Calculated properties

Within GGA-PBEsol, Y2Cu2GeSn in P-6m2 is found to have a bulk modulus of 90 GPa. Within r²SCAN, Li4CrO5 in C2/c is found to have an electron density-of-states effective mass of 14 m_0, a N_c at room temperature of 1.3e+21 per cm³, an energy separation to the next conduction band of 0.00 eV, a hole effective mass of 2.7 m_0, a valence band DOS mass of 5.6 m_0 and a N_v at room temperature of 3.4e+20 per cm³. Neutral antisite platinum on the magnesium sublattice (Pt_Mg) in MgScPtCu in F-43m (32-atom simulation cell, with respect to the elemental phases) was studied in r²SCAN, where its formation energy equals 0.02 eV. a film of fcc Ag(111) on hexagonal WB2(10-12) was studied in r2SCAN+rVV10, where its separation work equals 2.33 J/m2, its shortest film–substrate distance equals 2.24 Å and its contact potential V_c equals -0.307 eV. Within r²SCAN, Na6WP4 in P63mc (T/K = 600) is found to have a cubic anharmonicity of the forces at classical thermal amplitudes as a percentage of the harmonic term of 30, a four-phonon scattering as a percentage of all scattering of heat-carrying phonons of 11 and a percentage of lattice thermal conductivity from wave-like tunnelling of 25. KNaS2 in P63/mmc was studied in r2SCAN+rVV10, where its computed energy band gap equals 1.48 eV. BaLaMg2Ru in P4/mmm was studied in r²SCAN, where its elastic constant C11 equals 72.8 GPa, its elastic constant C12 equals 6.3 GPa, its elastic constant C13 equals 21.5 GPa, its elastic constant C33 equals 130 GPa, its elastic constant C44 equals 19.8 GPa and its elastic constant C66 equals 9.3 GPa. HgPAs in R3m was studied in PBEsol+D3, where its computed energy band gap equals 0.00 eV. Within r²SCAN, In in place of Si at the interface of C54-TiSi2(010) on Si(001) (0.67×10¹⁴ per cm²) (remark: an idealized interface; this method failed its lab check) is found to have a change in the conduction-band Schottky barrier with dopant segregation (doped − undoped) of 0.01 eV. Within r²SCAN, Sr2YLaIr in P4/mmm is found to have an out-of-plane (c-axis) ρλ product of 30.09 10⁻¹⁶ Ω m². Within r2SCAN with spin–orbit coupling, electrons in Ca2NI in P63/mmc is found to have a thermopower at 600 K for a doping level of 1e+18 cm⁻³ of -652 uV/K, a thermopower at 600 K for a doping level of 1e+19 cm⁻³ of -454 uV/K, a thermopower at 600 K for a doping level of 1e+20 cm⁻³ of -260 uV/K and a thermopower at 600 K for a doping level of 1e+21 cm⁻³ of -100 uV/K. A silicon atom occupying a germanium lattice site (Si_Ge) (9-fold site) in Pd3Ni4Ge4 in Imm2 (1 in every 12 substituted) was studied in r²SCAN, where its substitution energy equals -0.60 eV. Hf2Mn7 in C2 was studied in r²SCAN, where its nearest-neighbour Mn–Mn distance equals 2.46 Å and its distance between the nearest hafnium and manganese atoms equals 2.90 Å. Within r2SCAN+rVV10, LiAgSnBr4 in Imma is found to have a principal component of the electric field gradient at the lithium site of -0.045 ×10²¹ V/m², a Li-site field-gradient asymmetry parameter of 0.52, an absolute value of the nuclear quadrupole coupling constant of lithium of 0.044 MHz, a position of the highest-frequency peak in the lithium NQR spectrum of 0.023 MHz, a principal component of the electric field gradient at the silver site of 3.18 ×10²¹ V/m² and an Ag-site field-gradient asymmetry parameter of 0.16. Ba3Pt2ZrO9 in P63/mmc was studied in r²SCAN, where its per-axis rms displacement of Ba atoms from equilibrium at 0 K equals 0.038 Å, its per-axis rms displacement of Pt atoms from equilibrium at 0 K equals 0.025 Å, its per-axis rms displacement of Zr atoms from equilibrium at 0 K equals 0.031 Å and its per-axis rms displacement of O atoms from equilibrium at 0 K equals 0.059 Å. Within HSE06 with spin–orbit coupling, Tl4O3 in P21/m is found to have a S_undoped(600 K) with DOS scattering of -942 uV/K and a S_undoped(900 K) with DOS scattering of -658 uV/K.